Simulation summary

compound  space group  functional  remark  result
Ag2RaSe4Si  I222  PET-MAD-S 1.6 (machine-learned potential)  doubtful: it relaxed to a cell whose proportions differ from the given one's by over 8%  unit cell volume (16 atoms) 442.4 Å³
lanthanum gold germanide LaAu2Ge2  I4/mmm  HSE06+D3  -  unit cell volume 198.5 Å³; number of atoms in the cell 10; volume per atom 19.85 Å³
IrPtGe2  Pmn21  DFT-PBEsol  -  unit-cell volume 125.7 Å³; number of atoms in the cell 8
S3Ta2Te3W  Cm  optPBE-vdW  -  volume of the conventional unit cell 431.1 Å³; number of formula units Z 2; volume per atom 23.95 Å³
K2NiF4-type calcium orthosilicate  -  LAK  -  cell volume V (14 atoms) 150.2 Å³
Fe4SSb4Se3  P1  DFT-PBEsol  -  cell volume 205.3 Å³; number of formula units Z 1
C2H9N4O4Sb  Cc  rVV10  -  conventional cell volume 770.0 Å³; number of atoms in the cell 80
HfTiO4  I41md  SevenNet-l3i5 (machine-learned potential)  -  unit-cell volume (24 atoms) 280.8 Å³
Mo10AlSn intermetallic  C2/m  DFT (LDA)  -  conventional cell volume 370.2 Å³; number of atoms in the cell 24
potassium thallium scandium oxide K2TlSc3O6  C2/m  HSEsol  -  unit cell volume (Z = 2) 327.4 Å³; volume per atom 13.64 Å³
Ca2CoPt3 intermetallic  R-3m  PET-OMat-S (machine-learned potential)  not the ground state  cell volume (hexagonal axes, 18 atoms) 323.5 Å³; volume per atom 17.97 Å³
calcium rhodium antimonide Ca4RhSb  C2/c  DFT (r2SCAN)  -  cell volume V 727.0 Å³; number of atoms in the cell 24; volume per atom 30.29 Å³